Simulation summary

## MnNiRhSn in F-43m
r²SCAN results
conventional cell volume: 234.4 Å³
number of atoms in the cell: 16

## Ag3TeO4F in P-43m
optPBE-vdW results
conventional cell volume: 148.4 Å³
number of atoms in the cell: 9
volume per atom: 16.49 Å³

## MoV2C in Cmcm
r²SCAN results
unit cell volume (16 atoms): 180.5 Å³

## LiInSe2 in R-3m
PET-OMAD-S (machine-learned potential) results
unit cell volume (hexagonal axes, Z = 3): 252.8 Å³
volume per atom: 21.07 Å³

## bismuth monotelluride in P$\bar{3}$m1
r2SCAN+D4 results
unit-cell volume (12 atoms): 423.7 Å³
volume per atom: 35.31 Å³

## Al$_7$NiPt$_2$Ru$_4$ in P4mm
PET-OMat-S (machine-learned potential) results
cell volume V: 190.8 Å³
number of formula units Z: 1
volume per atom: 13.63 Å³

## ordered TiSe$_{1.5}$S$_{0.5}$ in R$\bar{3}$m
r²SCAN results
volume of the unit cell (hexagonal axes): 786.6 Å³
number of atoms in the cell: 36

## FeMnSi$_5$ in Cmcm
r²SCAN results
volume of the conventional unit cell (Z = 8): 730.8 Å³

## As$_2$OSe$_2$ in C2/m
r2SCAN+D3(BJ) results
cell volume (20 atoms): 434.9 Å³

## PbCuTm in P6$_3$mc
r²SCAN results
unit cell volume: 129.4 Å³
number of formula units Z: 2
volume per atom: 21.57 Å³

## NbOBr2 in P-1
rev-vdW-DF2 results
cell volume V (8 atoms): 183.3 Å³

## antifluorite Rb2Se in Fm-3m
GGA-PBEsol results
conventional cell volume: 502.1 Å³
number of formula units Z: 4
volume per atom: 41.84 Å³

## ScFe$_2$SbS$_5$ in P$\bar{1}$
r2SCAN+rVV10 results
unit cell volume: 2293 Å³
number of atoms in the cell: 108
volume per atom: 21.23 Å³

## Al$_2$GaInCu$_4$S$_8$ in Amm2
SevenNet-0 (machine-learned potential) results
cell volume: 623.0 Å³
number of formula units Z: 2
volume per atom: 19.47 Å³

## NbPtS2Se2 in P3m1
r2SCAN+rVV10 results
conventional cell volume: 125.3 Å³
number of atoms in the cell: 6

## InGa2AlPN3 in Pmm2
r²SCAN results
unit cell volume: 113.6 Å³
number of atoms in the cell: 8

## berndtite (tin disulfide) in P$\bar{3}$m1
DFT-LDA results
volume of the conventional unit cell (3 atoms): 64.89 Å³

## Zr$_3$O in P6$_3$22
r²SCAN results
conventional cell volume (8 atoms): 143.8 Å³

## 3R-WSe2 in R3m
DFT-LDA results
unit-cell volume (hexagonal axes): 175.4 Å³
number of formula units Z: 3

## Ta2W3Mo4 in P-3m1
EAM (force field) results
volume of the conventional unit cell (Z = 1): 146.1 Å³

## cubic YMnAl4 in F-43m, cubic
r²SCAN results
volume of the unit cell: 441.4 Å³
number of atoms in the cell: 24

## TiAg$_3$F$_7$ in Cm
HSE results
unit cell volume (22 atoms): 326.7 Å³

## MnP-type MoAs in Pnma
HSE results
conventional cell volume: 127.0 Å³
number of formula units Z: 4

## AlFe$_3$V$_2$ in P4/mmm
GGA-PBEsol results
unit cell volume: 68.06 Å³
number of formula units Z: 1
volume per atom: 11.34 Å³